compound & space group & system & theory & remark & result \\
\hline
C5H8LiNO4 & #19 & - & r²SCAN+rVV10 & - & H 1s electron count per atom (filled states) 0.6; H 1s-band center vs. VBM (occupied states) -5.46 eV \\
Mg$_{30}$FeNbO$_{32}$ & P4/mmm & - & r²SCAN+U & the magnetic order is undecided & magnetic moment per atom 0.02 μB per atom \\
NaZr$_{2}$VF$_{11}$ & C2/m & - & HSE & - & maximum magnitude of the atomic-sphere moment μ(V) 2.28 Bohr magnetons \\
Li$_{10}$B$_{14}$O$_{25}$Cl$_{2}$ & F23 & - & r²SCAN & - & electron Fröhlich coupling constant 4.31; e⁻ polaron binding energy 395 meV; polaronic electron mass 5.0 m_0; hole Fröhlich coupling constant 9.12; average energy of the polar longitudinal-optic modes 86 meV \\
Sr$_{2}$MnZrS$_{5}$ & Cmc2$_{1}$ & - & r²SCAN and PBEsol+U & signs depend on the cell's orientation & piezoelectric stress constant (e$_{15}$) 0.29 C m⁻²; piezoelectric stress constant (e$_{24}$) 0.10 C m⁻²; piezoelectric stress constant (e$_{31}$) 0.27 C m⁻²; piezoelectric stress constant (e$_{32}$) 0.45 C m⁻²; piezoelectric stress constant (e$_{33}$) 0.95 C m⁻² \\
CuZn2(PO4)2 & P-1 & - & r²SCAN & - & shear modulus 45.7 GPa; E 119 GPa; Poisson's ratio σ 0.30; mass per unit volume 4.44 g/cc; bulk modulus 92.0 GPa; elastic anisotropy (universal index) 0.86 \\
2H-tungsten disulfide & - & Sn dopant on a S site & r²SCAN+rVV10 with HSE06 band edges & - & ZPL (e⁻ capture at q = 0) 0.93 eV; Franck-Condon shift d$_{FC}$ for capture of an electron by a center of charge 0 0.16 eV; mean phonon energy E$_{ph}$ for capture of an electron by the 0 charge state 21 meV; lower limit of the Huang-Rhys parameter for electron capture at q = 0 7.4; classical ΔE$_{b}$ for nonradiative electron capture at charge 0 0.95 eV; luminescence peak if a centre of charge 0 captures an electron radiatively 0.77 eV \\
Ni$_{2}$PdCuIn$_{8}$ & P422 & - & HSE & - & calculated bandgap 0.00 eV \\
Cr$_{3}$Fe$_{3}$SiAs$_{2}$ & P$\bar{6}$2m & - & r²SCAN & - & density of states at the Fermi energy 0.58 per eV per atom \\
KMgNpCl$_{6}$ & P$\bar{3}$1c & - & r²SCAN+rVV10 & - & energy above hull (E$_{hull}$) 71 meV atom⁻¹; E$_{coh}$ per atom 4.05 eV/atom; mass per unit volume 3.23 g/cc; ΔE$_{f}$ with SOC -2.301 eV/atom \\
Sc4Au3Ge & R-3m & - & r²SCAN & - & absorption cross section per unit volume of a small sphere in water from 400 to 700 nm 16 μm²/μm³; absorption cross section per unit volume of a small sphere in water from 700 to 1350 nm 10 μm²/μm³ \\
SrZn$_{2}$Ga$_{5}$ & Immm & - & r²SCAN & - & reflectivity (450 nm) 74 %; reflectivity (550 nm) 74 %; reflectivity (633 nm) 74 %; reflectivity (650 nm) 73 % \\